Simulation summary

At the r2SCAN level, TlCaF3 (R3m) shows a net moment m per formula unit of 0.00 μB. According to r²SCAN+U, KNi₃(CO₃)₄ (R32) has a net moment m per formula unit of 5.0 μB.